DFT results

Calculations on Ti₈Mn₂Co₅Rh (I4/mmm) with PBEsol+DMFT yield an electronic specific heat coefficient of 51.52 mJ/(mol K²).
Calculations on MnAl2 (Fddd) with PBEsol+DMFT yield an electronic specific heat coefficient of 31.02 mJ/(mol K²).
Calculations on the (001) SrCuO₄ surface (P1̄) (6.1 Å film) with PBEsol+DMFT yield an electronic specific heat coefficient of 16.668 mJ/(mol K²).
With PBEsol+DMFT, we obtain for Hf3Mn2Fe (P4/mmm) an electronic specific heat coefficient of 19.932 mJ/(mol K²).
Calculations on 3R-AgNiO₂ (R3̄m) with PBEsol+DMFT yield an electronic specific heat coefficient of 34.836 mJ/(mol K²).
With PBEsol+DMFT, we obtain for CsRbV₂P₄ (F4̄3m) an electronic specific heat coefficient of 8.424 mJ/(mol K²).
Calculations on Fe₄ZnGa₃ (R3̄m) with PBEsol+DMFT yield an electronic specific heat coefficient of 75.968 mJ/(mol K²).
With PBEsol+DMFT, we obtain for Pd₃Ga (P6₃/mmc) an electronic specific heat coefficient of 3.120 mJ/(mol K²).
Calculations on 1T-PdSe2 (P-3m1) with PBEsol+DMFT yield an electronic specific heat coefficient of 3.036 mJ/(mol K²).
With PBEsol+DMFT, we obtain for TiBi₂ScO₆ (R3) (on the lattice of TiBi2FeO6) an electronic specific heat coefficient of 23.69 mJ/(mol K²).
With PBEsol+DMFT, we obtain for Mg2ZrVN4 (P2/m) an electronic specific heat coefficient of 12.032 mJ/(mol K²).
With PBEsol+DMFT, we obtain for the (110) Co₂ZnSi surface (Fm3̄m) (3.9 Å film) an electronic specific heat coefficient of 27.644 mJ/(mol K²).